First-principles data

CaScO(BO3) (Pnma, No. 62)
functional: r²SCAN
nearest neighbours (B–O): 1.37 Å
nearest neighbours (Sc–O): 2.07 Å
nearest neighbours (Ca–O): 2.31 Å

Ag5In2F12 (C2/m)
functional: r²SCAN
nearest neighbours (In–F): 2.04 Å
nearest neighbours (Ag–F): 2.13 Å

Gd2RuOsP2O2 (P-4m2, No. 115)
functional: r²SCAN
nearest neighbours (Gd–O): 2.28 Å
nearest neighbours (Os–P): 2.32 Å
nearest neighbours (Ru–P): 2.32 Å

Th6As2P3S (C2/m, No. 12)
functional: r²SCAN+rVV10
nearest neighbours (Th–P): 2.89 Å
nearest neighbours (Th–S): 2.97 Å
nearest neighbours (Th–As): 2.98 Å

Hf3Zr3NbN8 (R-3m)
functional: r²SCAN
nearest neighbours (Nb–N): 2.16 Å
nearest neighbours (Hf–N): 2.23 Å
nearest neighbours (Zr–N): 2.28 Å

Ba2PdCuN (P4/mmm, No. 123)
functional: r²SCAN
nearest neighbours (Cu–N): 1.84 Å
nearest neighbours (Ba–N): 2.83 Å
nearest neighbours (Ba–Pd): 3.38 Å

TaPd8Au2 (C2/m)
functional: r²SCAN
nearest neighbours (Pd–Pd): 2.70 Å
nearest neighbours (Ta–Pd): 2.71 Å
nearest neighbours (Pd–Au): 2.79 Å

GdPoAt (Pmmn, No. 59)
functional: r²SCAN+rVV10
nearest neighbours (Gd–At): 3.15 Å
nearest neighbours (Gd–Po): 3.15 Å

Zr5Rh4Zn (P4/mmm, No. 123)
functional: r²SCAN
nearest neighbours (Zr–Rh): 2.84 Å
nearest neighbours (Zr–Zn): 2.88 Å

TaW3Mo4 (Pmmm, No. 47)
functional: r²SCAN
nearest neighbours (W–Mo): 2.71 Å
nearest neighbours (Ta–Mo): 2.75 Å

Y2Pd6Si (Fm-3m, No. 225)
functional: r²SCAN
nearest neighbours (Pd–Si): 2.32 Å
nearest neighbours (Y–Pd): 3.04 Å

Cs2TiIBr5 (I4mm, No. 107)
functional: r²SCAN+rVV10
nearest neighbours (Ti–Br): 2.51 Å
nearest neighbours (Ti–I): 2.78 Å
nearest neighbours (Cs–Br): 3.80 Å